DFT results

r²SCAN+U predicts that nickel metavanadate (NiV2O6) [No. 162] (remark: has imaginary modes) has a most imaginary phonon frequency of -305 cm-1 and a highest phonon frequency of 746 cm-1.

r2SCAN predicts that Sc3Ru2Zn [No. 164] has an electrons per atom (filled shells, Sc 3d) of 1.9, a band centre from the Fermi level (filled shells, Sc 3d) of -1.95 eV, an electrons per atom (filled shells, Ru 4d) of 7.6, a band centre from the Fermi level (filled shells, Ru 4d) of -2.01 eV, an electrons per atom (filled shells, Zn 3d) of 9.9 and a band centre from the Fermi level (filled shells, Zn 3d) of -7.43 eV.

r²SCAN+rVV10 predicts that K2AuInI6 [No. 146] has an energy above hull of 72 meV/atom, a cohesive energy of 2.58 eV/atom, a density of 4.89 g/cm³ and a formation energy with spin-orbit coupling of -0.863 eV/atom.

HSE06 + SOC gives CuScTe2 [R3m] a undoped Seebeck coefficient (a, 300 K) of 145 μV/K, a undoped Seebeck coefficient (a, 600 K) of 23 μV/K, a undoped Seebeck coefficient (a, 900 K) of -10 μV/K, a undoped Seebeck coefficient (c, 300 K) of 317 μV/K, a undoped Seebeck coefficient (c, 600 K) of 238 μV/K and a undoped Seebeck coefficient (c, 900 K) of 194 μV/K.

strained cells' levels (r²SCAN, without spin-orbit coupling) predicts that BaTaNbSe4 [No. 57] (temperature: 600, bands: hse06, carriers: holes, doping: 19) has a holes' deformation potential of 2.4 eV.

r²SCAN + SOC gives AgIn2AsTe2 [No. 119] (remark: The undoped crystal's own electrons and holes change the coefficient by 10 μV/K or more up to 10¹⁹ per cm³ at 300 K, up to 10¹⁹ at 600 K and up to 10²⁰ at 900 K, and the second set's often at heavier doping and lower temperature too. Those values, of which some even have their sign reversed, hang on the gap, and on giving electrons and holes the same relaxation time. r2SCAN usually makes a gap too narrow. HSE06 gives these bands a gap of 0.34 eV) a undoped conductivity over relaxation time (a, 300 K) of 0.29 ×10¹⁸ per Ω m s, a undoped conductivity over relaxation time (a, 600 K) of 0.98 ×10¹⁸ per Ω m s, a undoped conductivity over relaxation time (a, 900 K) of 2.0 ×10¹⁸ per Ω m s, a undoped conductivity over relaxation time (c, 300 K) of 0.17 ×10¹⁸ per Ω m s, a undoped conductivity over relaxation time (c, 600 K) of 0.72 ×10¹⁸ per Ω m s and a undoped conductivity over relaxation time (c, 900 K) of 1.6 ×10¹⁸ per Ω m s.

r2SCAN gives orthorhombic lithium gallium selenide an elastic constant (C11) of 68.3 GPa, an elastic constant (C12) of 30.7 GPa, an elastic constant (C13) of 20.7 GPa, an elastic constant (C22) of 56.8 GPa, an elastic constant (C23) of 22.9 GPa and an elastic constant (C33) of 75.5 GPa.

r2SCAN gives Ca3RhC4 [No. 12] an energy of formation of -0.28 eV per atom.

r2SCAN gives AgAu4In [C2/m] a plasma frequency of 7.87 eV, a rms Fermi velocity of 12.4 ×10⁵ m/s, a resistivity times mean free path of 10.1 ×10⁻¹⁶ Ω m², a lowest plasma frequency of 7.46 eV, a highest plasma frequency of 8.16 eV and a resistivity times mean free path along best axis of 9.69 ×10⁻¹⁶ Ω m².

HSE06 gives Heusler TaNi2Ga a lowest optical phonon at the zone centre (negative if imaginary) of 149.3 cm⁻¹.

r2SCAN predicts that NbPt5Zn4 [P4/mmm] has a shear modulus of 79.9 GPa, a Young's modulus of 212 GPa, a Poisson ratio of 0.33, a density of 15.2 g/cm³, a hydrostatic bulk modulus of 204 GPa and a universal anisotropy index of 0.62.

r²SCAN+rVV10 predicts that WMo3Se8 [P-6m2] has a mean linear thermal expansion (1000 K) of 8.4 ppm/K and a mean linear thermal expansion (1300 K) of 8.4 ppm/K.